r²SCAN+U gives CaFe3Si4O12 in C2, no. 5 a formation energy of -2.70 eV per atom.
r²SCAN+rVV10 gives C8H6N2O3 in P21/c, no. 14 an energy above hull of 302 meV/atom, a cohesive energy of 5.18 eV/atom and a density of 1.72 g/cm³.
r2SCAN gives SrCaIn4O8 in R3m (at 300 K) a cubic forces at classical thermal displacements percent of harmonic of 19, a four phonon percent of heat carrying phonons scattering of 5 and a tunnelling percent of conductivity of 5.
r2SCAN predicts that Zr2CuIn3 in Cm, no. 8 has a nearest neighbours (Cu–In) of 2.58 Å, a nearest neighbours (In–In) of 2.81 Å and a nearest neighbours (Zr–Cu) of 2.93 Å.